Simulation summary

Q: What does r2SCAN+rVV10 give for C5H6F6O2 (P1, triclinic)?
A: The mean Bader basin volume (C) is 5.3 Å³, the mean Bader basin volume (H) is 4.6 Å³, the mean Bader basin volume (O) is 16.1 Å³ and the mean Bader basin volume (F) is 14.0 Å³.

Q: What does r2SCAN give for ScZrAl2 (Pmma)?
A: The mean Bader basin volume (Sc) is 12.9 Å³, the mean Bader basin volume (Zr) is 17.7 Å³ and the mean Bader basin volume (Al) is 23.4 Å³.

Task: estimate the r2SCAN result for TiPS (Immm).
Answer: mean Bader basin volume (Ti) 8.9 Å³, mean Bader basin volume (P) 18.3 Å³ and mean Bader basin volume (S) 19.1 Å³

Q: What does r2SCAN+rVV10 give for Ag3TaF8 (silver tantalum fluoride) (C222, orthorhombic)?
A: The mean Bader basin volume (Ag) is 22.2 Å³, the mean Bader basin volume (Ta) is 8.6 Å³ and the mean Bader basin volume (F) is 15.0 Å³.

Q: What does r2SCAN give for intermetallic Mg4IrPt2 (R-3m, rhombohedral)?
A: The mean Bader basin volume (Mg) is 5.9 Å³, the mean Bader basin volume (Ir) is 25.5 Å³ and the mean Bader basin volume (Pt) is 35.5 Å³.

Task: estimate the r2SCAN+rVV10 result for K3Sc3NpTe8 (potassium scandium neptunium telluride) (R-3m, rhombohedral).
Answer: mean Bader basin volume (K) 22.5 Å³, mean Bader basin volume (Sc) 11.9 Å³, mean Bader basin volume (Np) 22.1 Å³ and mean Bader basin volume (Te) 47.9 Å³

Task: estimate the r2SCAN result for HfZrTiNi2Pd2As4 (Pm, monoclinic).
Answer: mean Bader basin volume (Hf) 13.8 Å³, mean Bader basin volume (Zr) 13.6 Å³, mean Bader basin volume (Ti) 10.3 Å³, mean Bader basin volume (Ni) 13.2 Å³, mean Bader basin volume (Pd) 17.6 Å³ and mean Bader basin volume (As) 20.4 Å³

Q: What does r2SCAN+rVV10 give for BaSr2O (barium strontium oxide) (Fd-3m, cubic)?
A: The mean Bader basin volume (Ba) is 74.9 Å³, the mean Bader basin volume (Sr) is 36.9 Å³ and the mean Bader basin volume (O) is 22.5 Å³.

Task: estimate the r2SCAN result for YSbF8 (P21/m, monoclinic).
Answer: mean Bader basin volume (Y) 12.0 Å³, mean Bader basin volume (Sb) 8.2 Å³ and mean Bader basin volume (F) 14.3 Å³

Task: estimate the r2SCAN result for YFeGe3 (yttrium iron germanide) (I4mm, tetragonal).
Answer: mean Bader basin volume (Y) 15.8 Å³, mean Bader basin volume (Fe) 14.0 Å³ and mean Bader basin volume (Ge) 19.6 Å³

Task: estimate the r2SCAN result for Zr3Ta2Ge3 (P63/mcm).
Answer: mean Bader basin volume (Zr) 16.7 Å³, mean Bader basin volume (Ta) 16.5 Å³ and mean Bader basin volume (Ge) 21.5 Å³

Q: What does r2SCAN+rVV10 give for RbNaGe2As2 (P3m1)?
A: The mean Bader basin volume (Rb) is 27.6 Å³, the mean Bader basin volume (Na) is 10.2 Å³, the mean Bader basin volume (Ge) is 27.4 Å³ and the mean Bader basin volume (As) is 30.9 Å³.

Task: estimate the r2SCAN result for SrRuGa6 (P4/mmm).
Answer: mean Bader basin volume (Sr) 19.0 Å³, mean Bader basin volume (Ru) 20.6 Å³ and mean Bader basin volume (Ga) 19.0 Å³

Task: estimate the r2SCAN result for intermetallic PtZnGa (Cm, monoclinic).
Answer: mean Bader basin volume (Pt) 23.1 Å³, mean Bader basin volume (Zn) 13.1 Å³ and mean Bader basin volume (Ga) 14.2 Å³

Task: estimate the r2SCAN result for intermetallic PdCu2Ga3 (Pmc21, orthorhombic).
Answer: mean Bader basin volume (Pd) 17.4 Å³, mean Bader basin volume (Cu) 13.0 Å³ and mean Bader basin volume (Ga) 13.9 Å³

Q: What does r2SCAN+U give for Zn2FeRh3O8 (zinc iron rhodium oxide) (R-3m, rhombohedral)?
A: The mean Bader basin volume (Zn) is 11.0 Å³, the mean Bader basin volume (Fe) is 7.4 Å³, the mean Bader basin volume (Rh) is 11.6 Å³ and the mean Bader basin volume (O) is 11.1 Å³.

Q: What does r2SCAN give for intermetallic Ag6Zn2Al3 (R-3m, rhombohedral)?
A: The mean Bader basin volume (Ag) is 18.5 Å³, the mean Bader basin volume (Zn) is 14.4 Å³ and the mean Bader basin volume (Al) is 13.1 Å³.

Task: estimate the r2SCAN result for RbScHBP2O9 (P-1).
Answer: mean Bader basin volume (Rb) 25.1 Å³, mean Bader basin volume (Sc) 8.4 Å³, mean Bader basin volume (H) 2.7 Å³, mean Bader basin volume (B) 1.1 Å³, mean Bader basin volume (P) 2.7 Å³ and mean Bader basin volume (O) 15.8 Å³

Q: What does r2SCAN+rVV10 give for C14H12N4O5 (P-1, triclinic)?
A: The mean Bader basin volume (C) is 9.6 Å³, the mean Bader basin volume (H) is 5.9 Å³, the mean Bader basin volume (O) is 15.6 Å³ and the mean Bader basin volume (N) is 10.1 Å³.

Q: What does r2SCAN+rVV10 give for AlSnSe2 (aluminum tin selenide) (I4/mcm, tetragonal)?
A: The mean Bader basin volume (Al) is 6.4 Å³, the mean Bader basin volume (Sn) is 27.8 Å³ and the mean Bader basin volume (Se) is 35.0 Å³.

Task: estimate the r2SCAN result for intermetallic Pt6AuIn (P4/mmm, tetragonal).
Answer: mean Bader basin volume (Pt) 16.6 Å³, mean Bader basin volume (Au) 15.7 Å³ and mean Bader basin volume (In) 12.5 Å³

Q: What does r2SCAN give for CaMo2O7 (calcium molybdenum oxide) (P21, monoclinic)?
A: The mean Bader basin volume (Ca) is 12.1 Å³, the mean Bader basin volume (Mo) is 11.7 Å³ and the mean Bader basin volume (O) is 19.2 Å³.

Task: estimate the r2SCAN result for intermetallic HfNiCu4 (F-43m, cubic).
Answer: mean Bader basin volume (Hf) 13.3 Å³, mean Bader basin volume (Ni) 14.2 Å³ and mean Bader basin volume (Cu) 12.3 Å³

Q: What does r2SCAN give for Sc2Ta3Ge4 (scandium tantalum germanide) (P21/c, monoclinic)?
A: The mean Bader basin volume (Sc) is 11.4 Å³, the mean Bader basin volume (Ta) is 16.6 Å³ and the mean Bader basin volume (Ge) is 21.1 Å³.